Q: What does r²SCAN give for intermetallic BaSrMgIn (space group F-43m, no. 216)?
A: The unit cell volume is 595.0 Å³, the number of atoms in the cell is 16 and the volume per atom is 37.19 Å³.